Simulation summary

NiGe/AlSb (110) metal-semiconductor junction
functional: r2SCAN with HSE06 band edges
remark: this method failed a lab check: a barrier's change between two contacts on one III–V crystal; this method failed a lab check: a barrier's change between two nitrides or other such compounds on Si or Ge
electron barrier: 0.838 eV
hole barrier: 0.733 eV

P63/mmc Ti(0001) on R-3 MgTiO3(0001)
functional: r2SCAN+rVV10 with HSE06 band edges
remark: this method failed a lab check: a barrier's change between two metals on one substrate
electron barrier: 0.555 eV
hole barrier: 4.71 eV

Lu$_{3}$Si$_{5}$/GaN (0001) metal-semiconductor junction
functional: r2SCAN with HSE06 band edges
remark: this method failed its lab check
electron barrier: 0.32 eV
hole barrier: 2.83 eV

Pm-3m VTc(100) on R-3m CuCrO2(1-102)
functional: r2SCAN+rVV10 with HSE06 band edges
remark: this method failed a lab check: a barrier's change between two metals on one substrate
electron barrier: 0.946 eV
hole barrier: 2.31 eV